Computed values

crystal & symmetry & method & result \\
\hline
AgCa$_3$Ge$_3$ & C2/m, #12 & r²SCAN & energy above hull (E$_{hull}$) 0.0 meV/atom; cohesive energy of the solid 3.63 eV atom⁻¹; density of states at the Fermi energy 0.21 per eV per atom; unrenormalized Sommerfeld coefficient γ$_0$ 3.50 mJ/(mol K²); D$_{calc}$ 4.52 g/cc \\
YHfIr2 & P4/mmm & r²SCAN & energy above hull (E$_{hull}$) 5 meV/atom; cohesive energy of the solid 7.14 eV atom⁻¹; density of states at the Fermi energy 0.54 per eV per atom; unrenormalized Sommerfeld coefficient γ$_0$ 5.12 mJ/(mol K²); D$_{calc}$ 14.47 g/cc; SOC-corrected formation energy -0.945 eV atom⁻¹ \\
Cu$_{10}$Ni$_2$Ca & Fmmm, #69 & r²SCAN & energy above hull (E$_{hull}$) 26 meV/atom; cohesive energy of the solid 3.90 eV atom⁻¹; density of states at the Fermi energy 0.39 per eV per atom; unrenormalized Sommerfeld coefficient γ$_0$ 11.8 mJ/(mol K²); D$_{calc}$ 7.96 g/cc \\
Ag4Zn3Ga4 & Pmmm & r²SCAN & energy above hull (E$_{hull}$) 66 meV/atom; cohesive energy of the solid 2.44 eV atom⁻¹; density of states at the Fermi energy 0.29 per eV per atom; unrenormalized Sommerfeld coefficient γ$_0$ 7.6 mJ/(mol K²); D$_{calc}$ 8.19 g/cc \\
Ta$_5$Hf & Cmmm, #65 & r²SCAN & energy above hull (E$_{hull}$) 80 meV/atom; cohesive energy of the solid 7.62 eV atom⁻¹; density of states at the Fermi energy 1.47 per eV per atom; unrenormalized Sommerfeld coefficient γ$_0$ 20.82 mJ/(mol K²); D$_{calc}$ 16.08 g/cc; SOC-corrected formation energy 0.071 eV atom⁻¹ \\
CuRh$_4$Ca$_2$As$_3$ & P$\bar{4}$m2, #115 & r²SCAN & energy above hull (E$_{hull}$) 35 meV/atom; cohesive energy of the solid 4.61 eV atom⁻¹; density of states at the Fermi energy 0.58 per eV per atom; unrenormalized Sommerfeld coefficient γ$_0$ 13.6 mJ/(mol K²); D$_{calc}$ 7.45 g/cc \\
Hf$_2$Sc$_4$C$_3$S$_3$ & C2/c, #15 & r²SCAN & energy above hull (E$_{hull}$) 54 meV/atom; cohesive energy of the solid 6.60 eV atom⁻¹; density of states at the Fermi energy 0.28 per eV per atom; unrenormalized Sommerfeld coefficient γ$_0$ 7.9 mJ/(mol K²); D$_{calc}$ 6.12 g/cc; SOC-corrected formation energy -1.552 eV atom⁻¹ \\
V2Mo6Al & C2/m & r²SCAN & energy above hull (E$_{hull}$) 92 meV/atom; cohesive energy of the solid 5.29 eV atom⁻¹; density of states at the Fermi energy 0.75 per eV per atom; unrenormalized Sommerfeld coefficient γ$_0$ 15.93 mJ/(mol K²); D$_{calc}$ 8.67 g/cc \\
Ga$_3$Pd$_2$Y$_2$ & C2/m, #12 & r²SCAN & energy above hull (E$_{hull}$) 68 meV/atom; cohesive energy of the solid 4.39 eV atom⁻¹; density of states at the Fermi energy 0.49 per eV per atom; unrenormalized Sommerfeld coefficient γ$_0$ 8.05 mJ/(mol K²); D$_{calc}$ 7.52 g/cc \\
YCa$_5$Te$_6$ & C2/m, #12 & r²SCAN+rVV10 & energy above hull (E$_{hull}$) 17 meV/atom; cohesive energy of the solid 4.39 eV atom⁻¹; density of states at the Fermi energy 0.24 per eV per atom; unrenormalized Sommerfeld coefficient γ$_0$ 6.6 mJ/(mol K²); D$_{calc}$ 4.68 g/cc; SOC-corrected formation energy -1.843 eV atom⁻¹ \\
Bi$_3$Ba$_4$TlO$_{12}$ & C2/m, #12 & r²SCAN & energy above hull (E$_{hull}$) 0.0 meV/atom; cohesive energy of the solid 4.49 eV atom⁻¹; density of states at the Fermi energy 0.08 per eV per atom; unrenormalized Sommerfeld coefficient γ$_0$ 3.8 mJ/(mol K²); D$_{calc}$ 8.06 g/cc; SOC-corrected formation energy -1.860 eV atom⁻¹ \\
ZrSc & Cmcm, #63 & r²SCAN & energy above hull (E$_{hull}$) 9 meV/atom; cohesive energy of the solid 4.86 eV atom⁻¹; density of states at the Fermi energy 0.91 per eV per atom; unrenormalized Sommerfeld coefficient γ$_0$ 4.30 mJ/(mol K²); D$_{calc}$ 4.75 g/cc \\
Ag$_2$Sc$_2$La & P4/mbm, #127 & r²SCAN & energy above hull (E$_{hull}$) 121 meV/atom; cohesive energy of the solid 3.65 eV atom⁻¹; density of states at the Fermi energy 0.91 per eV per atom; unrenormalized Sommerfeld coefficient γ$_0$ 10.65 mJ/(mol K²); D$_{calc}$ 6.15 g/cc \\
SnCuTi & I4/mmm, #139 & r²SCAN & energy above hull (E$_{hull}$) 71 meV/atom; cohesive energy of the solid 4.12 eV atom⁻¹; density of states at the Fermi energy 0.40 per eV per atom; unrenormalized Sommerfeld coefficient γ$_0$ 2.82 mJ/(mol K²); D$_{calc}$ 7.39 g/cc; SOC-corrected formation energy -0.175 eV atom⁻¹ \\
Sr2Fe2Ge2N & C2/m & r²SCAN & energy above hull (E$_{hull}$) 0.0 meV/atom; cohesive energy of the solid 4.18 eV atom⁻¹; density of states at the Fermi energy 0.26 per eV per atom; unrenormalized Sommerfeld coefficient γ$_0$ 4.34 mJ/(mol K²); D$_{calc}$ 5.41 g/cc \\
Cu$_2$EuKTe$_4$ & P4mm, #99 & r²SCAN+rVV10 & energy above hull (E$_{hull}$) 23 meV/atom; cohesive energy of the solid 3.49 eV atom⁻¹; density of states at the Fermi energy 0.48 per eV per atom; unrenormalized Sommerfeld coefficient γ$_0$ 9.12 mJ/(mol K²); D$_{calc}$ 6.41 g/cc; SOC-corrected formation energy -0.789 eV atom⁻¹ \\
Ru$_2$CaSb$_3$ & Cmcm, #63 & r²SCAN & energy above hull (E$_{hull}$) 111 meV/atom; cohesive energy of the solid 4.12 eV atom⁻¹; density of states at the Fermi energy 0.48 per eV per atom; unrenormalized Sommerfeld coefficient γ$_0$ 6.72 mJ/(mol K²); D$_{calc}$ 7.79 g/cc; SOC-corrected formation energy -0.400 eV atom⁻¹ \\
RhCaSrBa$_2$ & P4/mmm, #123 & r²SCAN & energy above hull (E$_{hull}$) 83 meV/atom; cohesive energy of the solid 2.81 eV atom⁻¹; density of states at the Fermi energy 0.58 per eV per atom; unrenormalized Sommerfeld coefficient γ$_0$ 6.85 mJ/(mol K²); D$_{calc}$ 3.83 g/cc \\
Y3Np2O10 & C2/m & r²SCAN & energy above hull (E$_{hull}$) 7 meV/atom; cohesive energy of the solid 6.88 eV atom⁻¹; density of states at the Fermi energy 0.17 per eV per atom; unrenormalized Sommerfeld coefficient γ$_0$ 6.1 mJ/(mol K²); D$_{calc}$ 7.94 g/cc; SOC-corrected formation energy -3.605 eV atom⁻¹ \\
ordered PdSn$_{0.5}$Ge$_{0.5}$ & P2$_1$/m, #11 & r²SCAN & energy above hull (E$_{hull}$) 16 meV/atom; cohesive energy of the solid 4.28 eV atom⁻¹; density of states at the Fermi energy 0.30 per eV per atom; unrenormalized Sommerfeld coefficient γ$_0$ 1.40 mJ/(mol K²); D$_{calc}$ 9.37 g/cc; SOC-corrected formation energy -0.440 eV atom⁻¹ \\
ScNiPtGa & P-6m2 & r²SCAN & energy above hull (E$_{hull}$) 49 meV/atom; cohesive energy of the solid 5.14 eV atom⁻¹; density of states at the Fermi energy 0.67 per eV per atom; unrenormalized Sommerfeld coefficient γ$_0$ 6.28 mJ/(mol K²); D$_{calc}$ 9.72 g/cc; SOC-corrected formation energy -0.831 eV atom⁻¹ \\
Fe$_6$SiB$_2$ & Immm, #71 & r²SCAN & energy above hull (E$_{hull}$) 73 meV/atom; cohesive energy of the solid 5.19 eV atom⁻¹; density of states at the Fermi energy 0.62 per eV per atom; unrenormalized Sommerfeld coefficient γ$_0$ 13.05 mJ/(mol K²); D$_{calc}$ 7.11 g/cc \\
Pt$_3$Ti$_5$ & P$\bar{4}$m2, #115 & r²SCAN & energy above hull (E$_{hull}$) 0.0 meV/atom; cohesive energy of the solid 5.92 eV atom⁻¹; density of states at the Fermi energy 0.69 per eV per atom; unrenormalized Sommerfeld coefficient γ$_0$ 13.12 mJ/(mol K²); D$_{calc}$ 10.99 g/cc; SOC-corrected formation energy -0.866 eV atom⁻¹ \\
Fe2Ni3 & R-3m & r²SCAN & energy above hull (E$_{hull}$) 105 meV/atom; cohesive energy of the solid 4.67 eV atom⁻¹; density of states at the Fermi energy 0.82 per eV per atom; unrenormalized Sommerfeld coefficient γ$_0$ 9.65 mJ/(mol K²); D$_{calc}$ 8.63 g/cc \\
Zn$_{11}$RhSr & C2/m, #12 & r²SCAN & energy above hull (E$_{hull}$) 62 meV/atom; cohesive energy of the solid 2.02 eV atom⁻¹; density of states at the Fermi energy 0.36 per eV per atom; unrenormalized Sommerfeld coefficient γ$_0$ 11.0 mJ/(mol K²); D$_{calc}$ 7.33 g/cc \\
VHfSi & P4/nmm, #129 & r²SCAN & energy above hull (E$_{hull}$) 0.0 meV/atom; cohesive energy of the solid 6.02 eV atom⁻¹; density of states at the Fermi energy 0.39 per eV per atom; unrenormalized Sommerfeld coefficient γ$_0$ 2.76 mJ/(mol K²); D$_{calc}$ 9.00 g/cc; SOC-corrected formation energy -0.785 eV atom⁻¹ \\
Co2Zn & C2/m & r²SCAN & energy above hull (E$_{hull}$) 83 meV/atom; cohesive energy of the solid 3.60 eV atom⁻¹; density of states at the Fermi energy 0.37 per eV per atom; unrenormalized Sommerfeld coefficient γ$_0$ 2.61 mJ/(mol K²); D$_{calc}$ 8.84 g/cc \\
Ga$_4$ZnRh$_3$Ca$_2$ & P$\bar{4}$m2, #115 & r²SCAN & energy above hull (E$_{hull}$) 57 meV/atom; cohesive energy of the solid 3.97 eV atom⁻¹; density of states at the Fermi energy 0.49 per eV per atom; unrenormalized Sommerfeld coefficient γ$_0$ 11.5 mJ/(mol K²); D$_{calc}$ 6.73 g/cc \\
SnY$_2$La & P4/mmm, #123 & r²SCAN & energy above hull (E$_{hull}$) 114 meV/atom; cohesive energy of the solid 4.32 eV atom⁻¹; density of states at the Fermi energy 0.92 per eV per atom; unrenormalized Sommerfeld coefficient γ$_0$ 8.72 mJ/(mol K²); D$_{calc}$ 6.06 g/cc; SOC-corrected formation energy -0.465 eV atom⁻¹ \\
In$_5$Rh$_6$Hf & Cmmm, #65 & r²SCAN & energy above hull (E$_{hull}$) 0.0 meV/atom; cohesive energy of the solid 4.89 eV atom⁻¹; density of states at the Fermi energy 0.30 per eV per atom; unrenormalized Sommerfeld coefficient γ$_0$ 8.4 mJ/(mol K²); D$_{calc}$ 11.47 g/cc; SOC-corrected formation energy -0.645 eV atom⁻¹ \\
Ag$_6$IF$_{12}$ & R$\bar{3}$, #148 & r²SCAN & energy above hull (E$_{hull}$) 67 meV/atom; cohesive energy of the solid 2.82 eV atom⁻¹; density of states at the Fermi energy 0.37 per eV per atom; unrenormalized Sommerfeld coefficient γ$_0$ 16.7 mJ/(mol K²); D$_{calc}$ 5.47 g/cc; SOC-corrected formation energy -1.283 eV atom⁻¹ \\
TlAg2SnCl8 & P-1 & r²SCAN+rVV10 & energy above hull (E$_{hull}$) 71 meV/atom; cohesive energy of the solid 2.83 eV atom⁻¹; density of states at the Fermi energy 0.20 per eV per atom; unrenormalized Sommerfeld coefficient γ$_0$ 5.6 mJ/(mol K²); D$_{calc}$ 4.41 g/cc; SOC-corrected formation energy -0.928 eV atom⁻¹ \\